Simulation summary

With r2SCAN meta-GGA, we obtain for the (10-12) surface of Ca2MgO3 (space group P-3m1) a surface IP of 4.43 eV.
Calculations on a (001)-oriented surface of HfBa2O4 (space group #139) with r2SCAN meta-GGA yield a surface IP of 3.82 eV.
With HSE06 hybrid DFT, we obtain for the (110) surface of Tl2Cu2GeTe4 (space group Fmm2) (8.3 Å film) a surface IP of 5.51 eV.
With HSE06 hybrid DFT, we obtain for a (110)-oriented surface of GeV4S8 (space group #119) (2 S termination above 2 S and 2 V, from the bulk band edges) a surface IP of 5.94 eV.
Calculations on a two-dimensional crystal of PbAgI3 (space group #36) (thickness 1 layer) with r2SCAN+D3(BJ) yield a surface IP of 6.42 eV.
With GGA-PBEsol, we obtain for the (001) surface of Cs2MoO2S2 (space group C2/c) (13.1 Å film) a surface IP of 5.60 eV.
Calculations on a (001)-oriented surface of CuAu-ordered AlInAs2 (space group #115) (half a plane of In termination above As, from the bulk band edges) with r2SCAN+rVV10 yield a surface IP of 4.85 eV.
With r2SCAN meta-GGA, we obtain for the (010) surface of CsHgBrI2 (space group P21/m) (10.1 Å film) a surface IP of 6.22 eV.
With HSE06 hybrid DFT, we obtain for a (110)-oriented surface of Sn3PbTe4 (space group #65) (half a plane of PbSn termination above 2 Te, from the bulk band edges) a surface IP of 3.60 eV.
Calculations on a (100)-oriented surface of strontium metatantalate (space group #62) (2 O termination above Sr, from the bulk band edges) with r2SCAN meta-GGA yield a surface IP of 6.92 eV.
With r2SCAN meta-GGA, we obtain for a (010)-oriented surface of zirconium germanate (space group #14) (d_slab = 4.7 Å) a surface IP of 7.81 eV.
With optB86b-vdW, we obtain for a (110)-oriented surface of Ag2TeS (space group #36) (d_slab = 4.1 Å) a surface IP of 5.50 eV.
With mBEEF, we obtain for the (100) surface of Ba2CdB2O6 (space group C2/m) (8.5 Å film) a surface IP of 4.49 eV.
Calculations on a (11-20)-oriented surface of Zn2Cd2KAs3 (space group #166) (d_slab = 10.5 Å) with HSE12 yield a surface IP of 4.46 eV.
Calculations on a (111)-oriented surface of vanadium sesquioxide (space group #45) (3 O termination above 2 O, from the bulk band edges) with r2SCAN+U yield a surface IP of 4.78 eV.
With r2SCAN meta-GGA, we obtain for the (11-20) surface of Ga3O3(PO4) (space group R3m) (ending in GaO over O, from the bulk band edges) a surface IP of 8.47 eV.
With r2SCAN+rVV10, we obtain for the (122) surface of C6H4AgN5 (space group P-1) (ending in AgCN5H3 over C5H, from the bulk band edges) a surface IP of 5.86 eV.
With HSE06 hybrid DFT, we obtain for a (001)-oriented surface of niobium tetrachloride (space group #12) (2 Cl termination above Cl, from the bulk band edges) a surface IP of 7.31 eV.
Calculations on the (010) surface of AgZnGaTe3 (space group Cm) (4.3 Å film) with r2SCAN meta-GGA yield a surface IP of 5.36 eV.
Calculations on a (20-1)-oriented surface of Ba3Bi2P4O16 (space group #15) (BiO termination above 3 O, from the bulk band edges) with HSE06 hybrid DFT yield a surface IP of 7.55 eV.
Calculations on a (010)-oriented surface of rubidium hydrosulfide (space group #11) (d_slab = 10.1 Å) with PBEsol+D3(BJ) yield a surface IP of 4.47 eV.
With r2SCAN+rVV10, we obtain for a (001)-oriented surface of Ge4SeS3 (space group #6) (S termination above Ge, Ge and Se, from the bulk band edges) a surface IP of 5.16 eV.
With LAK, we obtain for a sheet of CaTlSCl (remark: doubtful) an IP of 7.37 eV.
Calculations on a (110)-oriented surface of ZnCdMg2Se4 (space group #121) (CdZnSe2 termination above Se, from the bulk band edges) with r2SCAN+rVV10 yield a surface IP of 6.50 eV.